DFT results

At the r2SCAN meta-GGA level, Y4PNS2 (space group No. 10) shows a ρλ figure of merit along the worst transport axis of 24.4 ×10⁻¹⁶ Ω m².

According to r2SCAN meta-GGA, SnPdAu2 (space group No. 119) has a ρλ figure of merit along the worst transport axis of 12.3 ×10⁻¹⁶ Ω m².

According to r2SCAN meta-GGA, Ga3InSr2 (space group No. 8) has a ρλ figure of merit along the worst transport axis of 61.7 ×10⁻¹⁶ Ω m².

At the r2SCAN meta-GGA level, ZnAu2Cu (space group No. 119) shows a ρλ figure of merit along the worst transport axis of 9.22 ×10⁻¹⁶ Ω m².

At the r2SCAN meta-GGA level, Au2NiBa8 (space group No. 12) shows a ρλ figure of merit along the worst transport axis of 59.1 ×10⁻¹⁶ Ω m² and a current spin polarisation P of -12 %.

At the r2SCAN meta-GGA level, Rh2V3Nb3 (space group No. 155) shows a ρλ figure of merit along the worst transport axis of 14.9 ×10⁻¹⁶ Ω m².

At the r2SCAN meta-GGA level, Sn2Ni4La (space group No. 140) shows a ρλ figure of merit along the worst transport axis of 21.5 ×10⁻¹⁶ Ω m².

At the r2SCAN meta-GGA level, RuNi4V (space group No. 63) shows a ρλ figure of merit along the worst transport axis of 14.5 ×10⁻¹⁶ Ω m².

According to r2SCAN meta-GGA, Zn8Au2Rh (space group No. 12) has a ρλ figure of merit along the worst transport axis of 13.7 ×10⁻¹⁶ Ω m².

According to r2SCAN meta-GGA, Rh5TiZr6 (space group No. 71) has a ρλ figure of merit along the worst transport axis of 18.9 ×10⁻¹⁶ Ω m² and a current spin polarisation P of 12 %.

According to r2SCAN meta-GGA, AuCu3Sr2 (space group No. 69) has a ρλ figure of merit along the worst transport axis of 23.8 ×10⁻¹⁶ Ω m².

According to r2SCAN meta-GGA, ZnPdTi4 (space group No. 123) has a ρλ figure of merit along the worst transport axis of 21.6 ×10⁻¹⁶ Ω m².

At the r²SCAN+U level, Cr15NiO24 (space group No. 146) shows a ρλ figure of merit along the worst transport axis of 268 ×10⁻¹⁶ Ω m² and a current spin polarisation P of 100 %.

At the r2SCAN meta-GGA level, Zn8AuRh2 (space group No. 12) shows a ρλ figure of merit along the worst transport axis of 19.3 ×10⁻¹⁶ Ω m².

According to r2SCAN meta-GGA, Ga3Au5Sr2 (space group No. 115) has a ρλ figure of merit along the worst transport axis of 60.4 ×10⁻¹⁶ Ω m².

At the r2SCAN meta-GGA level, Ni12Mg2Si7 (space group No. 174) shows a ρλ figure of merit along the worst transport axis of 22.4 ×10⁻¹⁶ Ω m².

According to r2SCAN meta-GGA, FeNiAs4 (space group P2/m) has a ρλ figure of merit along the worst transport axis of 120 ×10⁻¹⁶ Ω m².

At the r2SCAN meta-GGA level, Zr3BP (space group Cmcm) shows a ρλ figure of merit along the worst transport axis of 24.5 ×10⁻¹⁶ Ω m².

At the r2SCAN meta-GGA level, NbNiRuIr (space group Pmmm) shows a ρλ figure of merit along the worst transport axis of 12.7 ×10⁻¹⁶ Ω m².

According to r2SCAN meta-GGA, Al2Cu5Ba (space group No. 71) has a ρλ figure of merit along the worst transport axis of 19.3 ×10⁻¹⁶ Ω m².

According to r2SCAN meta-GGA, CuPtNi2Sc4 (space group No. 166) has a ρλ figure of merit along the worst transport axis of 13.2 ×10⁻¹⁶ Ω m².

At the r2SCAN meta-GGA level, PtCo4Sc5 (space group No. 123) shows a ρλ figure of merit along the worst transport axis of 19.1 ×10⁻¹⁶ Ω m² and a current spin polarisation P of 61 %.

According to r2SCAN meta-GGA, CoYSiN (space group No. 129) has a ρλ figure of merit along the worst transport axis of 19.0 ×10⁻¹⁶ Ω m².

At the r2SCAN meta-GGA level, Ga4Pd2Hf3 (space group No. 12) shows a ρλ figure of merit along the worst transport axis of 24.5 ×10⁻¹⁶ Ω m².

At the r²SCAN+rVV10 level, Ba3PBr2 (space group No. 70) shows a ρλ figure of merit along the worst transport axis of 39.1 ×10⁻¹⁶ Ω m².

At the r2SCAN meta-GGA level, La2NiAuC (space group P4/mmm) shows a ρλ figure of merit along the worst transport axis of 16.0 ×10⁻¹⁶ Ω m².

According to r2SCAN meta-GGA, PdIrTa2 (space group No. 123) has a ρλ figure of merit along the worst transport axis of 10.8 ×10⁻¹⁶ Ω m².

At the r2SCAN meta-GGA level, Pt6La2Sb (space group No. 12) shows a ρλ figure of merit along the worst transport axis of 29.6 ×10⁻¹⁶ Ω m².

According to r²SCAN+rVV10, Sn2ZnCuAs4 (space group No. 82) has a ρλ figure of merit along the worst transport axis of 24.6 ×10⁻¹⁶ Ω m².

At the r²SCAN+U+rVV10 level, InVI4 (space group C2/m) shows a ρλ figure of merit along the worst transport axis of 872 ×10⁻¹⁶ Ω m² and a current spin polarisation P of -12 %.

According to r2SCAN meta-GGA, GaIn3Ca (space group No. 12) has a ρλ figure of merit along the worst transport axis of 33.1 ×10⁻¹⁶ Ω m².

At the r2SCAN meta-GGA level, PdMg2Ca8 (space group No. 12) shows a ρλ figure of merit along the worst transport axis of 21.5 ×10⁻¹⁶ Ω m².